monoclinic Se2Te (C2, #5); LDA (remark: doubtful: it relaxed to a cell whose proportions differ from the given one's by over 8%); unit cell volume (Z = 2) 152.6 Å³; volume per atom 25.44 Å³
orthorhombic SiV5 (Cmmm, #65); r2SCAN; unit cell volume (12 atoms) 156.2 Å³
orthorhombic Mo9TaTi2 (Immm, #71); r2SCAN; unit cell volume (24 atoms) 378.0 Å³
orthorhombic BaGe2Ni (Cmcm, #63); HISS; unit cell volume 342.3 Å³; number of atoms in the cell 16
tetragonal iridium oxide (P42/mnm, #136); MACE-MPA-0 (machine-learned potential); unit cell volume (6 atoms) 66.66 Å³; volume per atom 11.11 Å³
tetragonal YC2 (I4/mmm); LDA; unit cell volume 78.14 Å³; number of atoms in the cell 6
monoclinic CO6SiTi (P2, #3); PBEsol; unit cell volume (Z = 1) 120.3 Å³
cubic rubidium hexafluorogermanate; PBEsol; unit cell volume 621.3 Å³; number of formula units Z 4
rhombohedral CdPbSeTe (R3m, #160); PET-OMat-S (machine-learned potential); unit cell volume (hexagonal axes, 12 atoms) 351.7 Å³
cubic Ag4BiMg4Sb3 (P-43m, #215); PET-OMAD-S (machine-learned potential); unit cell volume (12 atoms) 276.0 Å³
rhombohedral CLa2Se (R-3m, #166); HSE06; unit cell volume (hexagonal axes) 295.8 Å³; number of formula units Z 3
tetragonal FeN2Pd (I-42d, #122); PET-OMat-S (machine-learned potential); unit cell volume 178.9 Å³; number of atoms in the cell 16